crystal & symmetry & case & method & remark & result \\
\hline
Co$_2$YNaF$_8$ & Cmmm, orthorhombic & - & r2SCAN+U & - & convex hull distance ΔE$_{hull}$ 77 meV/atom; mass per unit volume 3.94 g/cc \\
VPb$_7$Li$_8$K$_8$F$_{48}$ & P312, trigonal & - & PBE0 & - & mass per unit volume 3.88 g/cc; formation energy with respect to competing phases 0 meV/atom \\
Mn2Ga3 & I4/mmm & - & r2SCAN & - & magnetization M 0.00 μB/atom \\
CdMgBaBr$_6$ & P$\bar{3}$1c, trigonal & - & r2SCAN+rVV10 & - & m* of holes parallel to the (001) plane 4.4 m_0; effective mass of holes in the c direction 13 m_0 \\
Sn$_8$In$_3$Ba$_3$ & Immm, orthorhombic & - & r2SCAN & - & product of resistivity and electron mean free path along the least favourable axis 38.1 ×10⁻¹⁶ Ω m² \\
Pt$_4$Pd$_2$Sb & P1, triclinic & recoil-free γ-ray resonance absorption by antimony-121 & r2SCAN & - & mean IS (vs. InSb) 1.76 mm/s \\
CrCoCs$_2$S$_4$ & Fddd, orthorhombic & - & r2SCAN+rVV10 & - & saturation magnetization 0.052 T \\
Al$_6$NP$_4$As & P3m1, trigonal & - & HSEsol & - & volume 18.8 Å³ per atom \\
InFeCu$_2$Se$_4$ & I$\bar{4}$2m, tetragonal & - & r2SCAN & - & elastic constant C$_{11}$ 85.5 GPa; elastic constant C$_{12}$ 58.4 GPa; elastic constant C$_{13}$ 56.6 GPa; elastic constant C$_{33}$ 84.2 GPa; elastic constant C$_{44}$ 29.6 GPa; elastic constant C$_{66}$ 31.7 GPa \\
TlIF & P21/c & - & r2SCAN+rVV10 & - & Tl 6s PDOS per atom integrated over occupied states 1.9; centre of gravity of the occupied Tl 6s states with respect to the top of the valence band -2.99 eV; Tl 6p PDOS per atom integrated over occupied states 0.6; centre of gravity of the occupied Tl 6p states with respect to the top of the valence band -2.80 eV; I 5p PDOS per atom integrated over occupied states 4.8; centre of gravity of the occupied I 5p states with respect to the top of the valence band -1.84 eV \\
PtSr$_3$Ba & I4mm, tetragonal & - & r2SCAN+rVV10 & - & shear modulus μ 11.6 GPa; Young's modulus 28.2 GPa; Poisson's ratio 0.22; mass per unit volume 4.27 g/cc; inverse volume compressibility 15.9 GPa; universal anisotropy factor A$_U$ 0.33 \\
ScZrN & P3m1 & - & PET-OMAD-S (machine-learned potential) & - & lowest optical-branch frequency at the BZ center (negative for an imaginary mode) 191.2 cm-1 \\
TaHfSe$_4$ & Pm, monoclinic & - & r2SCAN & the magnetic order is undecided & largest site-resolved magnetic moment 0.38 μB; saturation magnetization 0.08 T; magnitude of the spin polarisation P at the Fermi energy 100 %; energy change from FM to the most stable non-FM ordering 0.0 meV per magnetic atom \\
Cd$_3$MgS$_4$ & P$\bar{4}$3m, cubic & hole self-trapping & r2SCAN+rVV10 & no self-trapped carrier was found & trapping energy 0.00 eV \\
VYO$_3$ & P6$_3$cm, hexagonal & for T = 300 K & r2SCAN+U & - & median phonon mean free path for heat conduction 70 nm; median velocity of the phonons responsible for heat conduction 3.8 km/s; median phonon scattering time for heat-carrying modes 16 ps \\
Al$_2$MgSr & Cmcm, orthorhombic & - & r2SCAN & metallic, and in good metals electrons carry most of the heat & bulk-to-shear modulus ratio 1.30; longitudinal wave velocity 5.56 km/s; sound velocity v$_T$ (shear mode) 3.43 km/s; average sound velocity 3.78 km/s; T$_D$ 385 K; lower limit of lattice thermal conductivity 0.81 W/mK \\